Computed values

We ran r²SCAN on Be3ZnS2Se2 (R3m, No. 160) and found that its energy of formation is -0.99 eV/atom. We ran r²SCAN+rVV10 on SrS2 (Pa-3) and found that its energy of formation is -1.56 eV/atom. When LuYSc2O6 (R-3, No. 148) is calculated with r²SCAN, the energy of formation is -3.81 eV/atom. We ran r²SCAN on Sc6B8NF (P3m1, No. 156) and found that its energy of formation is -1.27 eV/atom. When Ru2Co2Cu2AlGa (P4mm, No. 99) (superlattice, 1/1 stacking) is calculated with LDA (remark: doubtful: it includes the strain energy of another functional's geometry), the energy of formation is -0.01 eV/atom. When Ta2P5 (Pnma, No. 62) is calculated with r²SCAN, the energy of formation is -0.60 eV/atom. When MnAs4 (C2/m) is calculated with r²SCAN, the energy of formation is -0.10 eV/atom. When epsilon-TeI4 is calculated with r²SCAN+rVV10, the energy of formation is -0.12 eV/atom. Experimentally, TeI4 (phase not stated) has a formation enthalpy of -41.1 kJ/mol (298 K). When Mg2NiSi (P6_3/mmc, No. 194) is calculated with HSE (remark: doubtful: it includes the strain energy of another functional's geometry), the energy of formation is -0.29 eV/atom. We ran PET-OMat-S (machine-learned potential) on TaNi3AlGa (Pmmm, No. 47) (superlattice, 1/1 stacking) and found that its energy of formation is -0.41 eV/atom. When Rb2PmUTe4 (P2/m) is calculated with r²SCAN+rVV10, the energy of formation is -1.46 eV/atom. We ran r²SCAN on Sc3Al (P6_3/mmc, No. 194) and found that its energy of formation is -0.28 eV/atom. When Rb4AmO4 (C2/m) is calculated with r²SCAN+rVV10, the energy of formation is -1.89 eV/atom. We ran HSE on Sc2BiSbO6 (R3, No. 146) and found that its energy of formation is -2.46 eV/atom. We ran r²SCAN+rVV10 on HgInGaTe4 (I-4) and found that its energy of formation is -0.37 eV/atom. When Ti6Si2BC (C2/m) is calculated with TM (remark: doubtful: it includes the strain energy of another functional's geometry), the energy of formation is -0.78 eV/atom.